## CuNiF2 (space group R-3m)
r²SCAN+U+rVV10 results
Ni NQCC (absolute value): 1.14 MHz
maximum nickel nuclear quadrupole resonance (NQR) frequency: 0.570 MHz
main component Vzz of the EFG tensor at F: -0.97 ×10²¹ V/m²
EFG asymmetry parameter η at the F site: 0.00

## AmZnSbO (space group #129)
r2SCAN meta-GGA results
Sb NQCC (absolute value): 52.0 MHz
maximum antimony nuclear quadrupole resonance (NQR) frequency: 15.6 MHz
main component Vzz of the EFG tensor at O: -1.05 ×10²¹ V/m²
EFG asymmetry parameter η at the O site: 0.00
O NQCC (absolute value): 0.649 MHz
maximum oxygen nuclear quadrupole resonance (NQR) frequency: 0.195 MHz

## SrCoOsO6 (space group #149)
r²SCAN+U results
Co NQCC (absolute value): 18.0 MHz
maximum cobalt nuclear quadrupole resonance (NQR) frequency: 3.84 MHz
main component Vzz of the EFG tensor at O: -3.82 ×10²¹ V/m²
EFG asymmetry parameter η at the O site: 0.89
O NQCC (absolute value): 2.37 MHz
maximum oxygen nuclear quadrupole resonance (NQR) frequency: 0.637 MHz

## NaSrMg2F7 (space group Imma)
r2SCAN meta-GGA results
Sr NQCC (absolute value): 41.9 MHz
maximum strontium nuclear quadrupole resonance (NQR) frequency: 6.87 MHz

## NaSr2BiS4 (space group Imma)
r²SCAN+rVV10 results
Bi NQCC (absolute value): 214 MHz
maximum bismuth nuclear quadrupole resonance (NQR) frequency: 35.6 MHz

## vanadium antimonate (VSbO4) (space group #109)
r2SCAN meta-GGA results
Sb NQCC (absolute value): 66.9 MHz
maximum antimony nuclear quadrupole resonance (NQR) frequency: 18.6 MHz

## HfZr2 (space group #63)
r2SCAN meta-GGA results
Zr NQCC (absolute value): 21.7 MHz
maximum zirconium nuclear quadrupole resonance (NQR) frequency: 6.48 MHz

## TiNb2Ga2 (space group #127)
r2SCAN meta-GGA results
Nb NQCC (absolute value): 12.7 MHz
maximum niobium nuclear quadrupole resonance (NQR) frequency: 2.08 MHz
main component Vzz of the EFG tensor at Ga: -1.78 ×10²¹ V/m²
EFG asymmetry parameter η at the Ga site: 0.29
Ga NQCC (absolute value): 7.37 MHz
maximum gallium nuclear quadrupole resonance (NQR) frequency: 3.74 MHz

## Ti4NbAl (space group #63)
r2SCAN meta-GGA results
Al NQCC (absolute value): 4.07 MHz
maximum aluminum nuclear quadrupole resonance (NQR) frequency: 1.20 MHz

## BaSrIn2Sn2 (space group #194)
r2SCAN meta-GGA results
Sr NQCC (absolute value): 12.7 MHz
maximum strontium nuclear quadrupole resonance (NQR) frequency: 2.11 MHz
main component Vzz of the EFG tensor at In: 5.04 ×10²¹ V/m²
EFG asymmetry parameter η at the In site: 0.00
In NQCC (absolute value): 94.1 MHz
maximum indium nuclear quadrupole resonance (NQR) frequency: 15.7 MHz

## CsSbPoO6 (space group #74)
r2SCAN meta-GGA results
Sb NQCC (absolute value): 83.4 MHz
maximum antimony nuclear quadrupole resonance (NQR) frequency: 24.9 MHz
main component Vzz of the EFG tensor at Po: -13.6 ×10²¹ V/m²
EFG asymmetry parameter η at the Po site: 0.93

## EuMn2GeN (space group #63)
r2SCAN meta-GGA results
Mn NQCC (absolute value): 45.8 MHz
maximum manganese nuclear quadrupole resonance (NQR) frequency: 12.3 MHz
main component Vzz of the EFG tensor at Ge: -1.93 ×10²¹ V/m²
EFG asymmetry parameter η at the Ge site: 0.60
Ge NQCC (absolute value): 9.13 MHz
maximum germanium nuclear quadrupole resonance (NQR) frequency: 1.48 MHz